Calculated properties

Cl solute in Cu at 750 K | DFT (r2SCAN) | GB segregation free energy -1.06 eV | segregation energy at the most favorable site -1.34 eV | change in crystal volume due to one solute atom 8.57 Å^3